We ran r²SCAN+U+rVV10 on BaBr6MnTl2 (P21/c, monoclinic) and found that its E_above_hull is 65 meV/atom, its density ρ is 5.37 g/cm3 and its formation energy with SOC is -1.435 eV/atom.
We ran r²SCAN on BBaS4Y (P21/m, monoclinic) and found that its E_above_hull is 35 meV/atom, its E_coh is 5.24 eV/atom and its density ρ is 3.90 g/cm3.
We ran r²SCAN+rVV10 on PaRb3Te6Y2 (C2/m, monoclinic) and found that its E_above_hull is 20 meV/atom, its E_coh is 4.23 eV/atom, its density ρ is 5.33 g/cm3 and its formation energy with SOC is -1.460 eV/atom.
We ran r²SCAN on Y2(CN2)NBr (Cmmm) and found that its E_above_hull is 0.0 meV/atom, its E_coh is 6.00 eV/atom and its density ρ is 4.59 g/cm3.
When C8H14K2O12 (P21/c, monoclinic) is calculated with r²SCAN+rVV10, the E_above_hull is 100 meV/atom, the E_coh is 4.61 eV/atom and the density ρ is 1.84 g/cm3.
When GaKOS (Pmc21, orthorhombic) is calculated with r²SCAN, the E_above_hull is 57 meV/atom, the E_coh is 3.96 eV/atom and the density ρ is 3.03 g/cm3.
We ran r²SCAN+U on olivine cobalt(III) phosphate and found that its E_above_hull is 53 meV/atom and its density ρ is 3.82 g/cm3.
We ran r²SCAN on Ba6Ga4O15Y2 (P2/c, monoclinic) and found that its E_above_hull is 0.0 meV/atom, its E_coh is 5.64 eV/atom and its density ρ is 5.75 g/cm3.